Crystal; Symmetry; Case; Functional; Remark; Result; measured
bismuth magnesium gallium oxide (BiMg2GaO6); R3; mobile electrons; HSE06 with spin–orbit coupling; -; "300 K Seebeck coefficient when doped to 1e+18 carriers per cubic centimeter -367 uV/K; 300 K Seebeck coefficient when doped to 1e+19 carriers per cubic centimeter -180 uV/K; 300 K Seebeck coefficient when doped to 1e+20 carriers per cubic centimeter -54 uV/K"; -
Ba-Pt-Ag compound BaPtAg2; R3m; -; r2SCAN; -; calculated fundamental gap including spin–orbit effects 0.00 eV; -
Mn-Co-Pt compound Mn3CoPt12; P4/mmm; -; r2SCAN; -; "magnetization 0.85 T; Fermi-level spin polarization 21 %"; -
interstitial F at the PtSi(110)/Si0.5Ge0.5(111) interface; -; 1.25×10¹⁴ atoms/cm²; r2SCAN; "another sort of site lies lower; the Fermi level reaches a band edge; a lone dopant may differ; an idealized interface; this method failed its lab check"; ΔφBn, doped minus clean interface -0.02 eV; -
ZnC2O4N4H6; Pc; -; r2SCAN+rVV10; -; gravimetric heat capacity at constant volume (298 K) 0.861 J/(g K); -
Gd2MoO6; C2/c; (42-1) surface; r2SCAN; -; surface ionization potential 6.33 eV; -
Sr-Mg-Zn-Ga compound Sr2MgZn3Ga4; P-4m2; -; r2SCAN; -; "orbital-resolved DOS at EF for Sr 4d (eV⁻¹ per Sr atom) 0.46; orbital-resolved DOS at EF for Zn 3d (eV⁻¹ per Zn atom) 0.015; orbital-resolved DOS at EF for Ga 4s (eV⁻¹ per Ga atom) 0.049; orbital-resolved DOS at EF for Ga 4p (eV⁻¹ per Ga atom) 0.60"; -
B2C2Ti2W; P-6m2; -; r2SCAN; -; "density ρ 8.12 g/cm^3; E_hull (compound itself excluded from the hull) 113 meV per atom; E_coh 7.13 eV per atom; density of states at the Fermi level 0.54 per eV per atom"; -
wurtzite MgTe; P63mc; -; r2SCAN-L; -; E_f -1.01 eV per atom; formation enthalpy = -209.2 kJ/mol (wurtzite, 298 K)
lithium strontium niobium oxide (LiSr2Nb5O10); Cmc21; -; r2SCAN; -; atomic volume 12.8 Å³/atom; -
sodium hafnium chloride (Na2HfCl6); R-3; -; r2SCAN+rVV10; -; "avg. Bader vol. (Na) 9.2 Å3; avg. Bader vol. (Hf) 11.4 Å3; avg. Bader vol. (Cl) 32.7 Å3"; -
Ir-Cu-Ni compound Ir5Cu2Ni; R-3m; -; MACE-MPA-0 (machine-learned potential); -; softest optical mode frequency at q = 0 (negative if unstable) 30.05 cm⁻¹; -
Rh2ZnSn; Fm-3m; -; r2SCAN; -; "imaginary part of the dielectric constant due to interband transitions at 3 eV 11; imaginary part of the dielectric constant due to interband transitions at 5 eV 5.9"; -
Rh-Pd compound RhPd3; Pm-3m; -; r2SCAN; -; "real part of the dielectric function at 633 nm -20; ε″(633 nm) 23"; -
magnesium technetium oxide (MgTc2O8); P-3m1; -; r2SCAN+rVV10; -; "hole effective mass in the ab plane 5.5 m0; mh* (∥ c) 5.7 m0"; -
LiMnVF6; P42nm; (100) surface, ending in 3 F over LiMnV, from the bulk band edges; r2SCAN+U; -; surface electron affinity χ 4.76 eV; -